crystal & symmetry & case & theory & remark & result \\
\hline
Sr2CuNSe & P4/mmm, no. 123 & - & DFT (r2SCAN) & - & energy above the ground-state hull 98 meV per atom; energy of cohesion 4.14 eV per atom; mass per unit volume 5.21 g cm⁻³ \\
Ba6AuAs & P-31c & - & DFT (r2SCAN) & - & distance between the nearest barium and arsenic atoms 3.26 Å; distance between the nearest barium and gold atoms 3.31 Å \\
sodium tetraselenophosphate (Na3PSe4) & Pmn21, no. 31 & - & PET-MAD-S 1.6 (machine-learned potential) & - & minimum optical phonon frequency ω_min at the Γ point (imaginary modes negative) 15.45 cm⁻¹ \\
BaP6N12H4 & Fmm2, no. 42 & - & DFT (r2SCAN) & - & m*_DOS (electrons) 0.83 m_0; CB effective density of states at 300 K 1.9e+19 per cm³; energy of the next conduction band above the lowest one 0.15 eV; hole effective mass 4.3 m_0; m_dh* 4.8 m_0; effective DOS N_v (T = 300 K) 2.7e+20 per cm³ \\
rock-salt NbN (100)/tetragonal InGaP2 (112) [zincblende (110)] junction & - & - & r²SCAN+rVV10 & this method failed a lab check: work of separation & separation work 1.28 J/m2 \\
MoFe2P12 & Pbcn, no. 60 & As_{P}, 8d (0.09, 0.44, 0.36), at the defect's most favourable chemical potentials & r²SCAN with HSE06 band edges & - & formation energy with the Fermi level at midgap 0.33 eV \\
Rb3SrCe2S6 & C2/m & - & r²SCAN+rVV10 & - & principal EFG component V_zz at the Sr site 3.79 ×10²¹ V/m²; Sr-site field-gradient asymmetry parameter 0.08; size of the Sr NMR quadrupolar coupling C_Q 27.9 MHz; highest NQR transition frequency for Sr 4.65 MHz \\
barium ferrate (BaFeO4) & I41/a, no. 88 & (101) face & DFT (r2SCAN) & perhaps lowered by a distortion & surface energy per unit area 0.9 J/m2 \\
Sr2CoMnSi2O10 & P21/c & - & DFT (r2SCAN) & - & modulus of rigidity 65 GPa; Young's modulus (Y) 168 GPa \\
Cu(SO4)2 & C2/m, no. 12 & - & r²SCAN+rVV10 & - & average net Bader charge per Cu atom 1.49 e; average net Bader charge per S atom 4.00 e; average net Bader charge per O atom -1.19 e \\
Sr4BiSbO & I4mm, no. 107 & - & r²SCAN+rVV10 and r²SCAN & - & average energy of the polar longitudinal-optic modes 23 meV \\
IrPd5 & Cmmm, no. 65 & - & DFT (r2SCAN) & - & Ir 5d projected DOS at the Fermi level (states/eV per Ir atom) 2.53; Pd 4d projected DOS at the Fermi level (states/eV per Pd atom) 1.21 \\
Mn3Fe & Immm & - & DFT (r2SCAN) & - & average net Bader charge per Mn atom 0.13 e; average net Bader charge per Fe atom -0.39 e \\
La4Cu3WO12 & P63/mmc, no. 194 & - & r²SCAN+U & - & volume 15 A^3/atom \\
nickel titanium (TiNi) & Pnma, no. 62 & - & DFT (r2SCAN) & doubtful & λ_ep 0.285; mean free path of electrons at 300 K 5.181 nm \\
Mg2ZnBN3 & P63/mmc, no. 194 & T = 300 K & DFT (r2SCAN) & - & phonon frequency at which cumulative κ_lat reaches 50% of the total 122 cm⁻¹; phonon frequency at which cumulative κ_lat reaches 90% of the total 258 cm⁻¹ \\
LaRu2B2 & Fddd, no. 70 & - & DFT (r2SCAN) & - & modulus of rigidity 59 GPa; Young's modulus (Y) 159 GPa \\
silver niobium oxide (AgNbO3) & R3c, no. 161 & - & DFT (r2SCAN) & - & distance between the nearest niobium and oxygen atoms 1.89 Å; distance between the nearest silver and oxygen atoms 2.42 Å \\
CsVOF3 & Pbam, no. 55 & - & r²SCAN+U & - & electron occupation of the 5p subshell per cesium atom 6.0; band center ε_5p − E_VBM of occupied Cs states -7.01 eV; electron occupation of the 3d subshell per vanadium atom 2.9; band center ε_3d − E_VBM of occupied V states -3.23 eV; electron occupation of the 2p subshell per oxygen atom 4.6; band center ε_2p − E_VBM of occupied O states -3.06 eV \\
Y2PdPt3Ge4 & P-4m2, no. 115 & - & DFT (r2SCAN) & - & spectral width of the indefinite-permittivity range 0.00 eV; average interband contribution to Im(ε) in the 800–2500 nm range 32 \\
C11H12FIN4O3 & P1, no. 1 & - & r²SCAN+rVV10 & - & energy above the ground-state hull 299 meV per atom; energy of cohesion 4.73 eV per atom; mass per unit volume 2.10 g cm⁻³; ΔH_f (incl. SOC) -0.259 eV per atom \\
Sc2CuZn3 & Pmm2, no. 25 & - & DFT (r2SCAN) & - & C44 66.1 GPa; C55 43.1 GPa; C66 44.8 GPa \\
amorphous Sn45Al28In27 oxide & - & - & r²SCAN+rVV10 & a learned potential made the glass & Cahill-Pohl minimum thermal conductivity at 300 K 1.0 W/(m K); high-temperature minimum thermal conductivity (Cahill model) 1.2 W/(m K); compressional wave velocity 5.61 km/s; transverse acoustic velocity 2.88 km/s \\
Ba(SCN)Cl & P21/m, no. 11 & - & DFT (r2SCAN) & - & electron occupation of the 3p subshell per sulfur atom 4.4; band center ε_3p − E_VBM of occupied S states -1.95 eV; electron occupation of the 3p subshell per chlorine atom 5.8; band center ε_3p − E_VBM of occupied Cl states -1.82 eV \\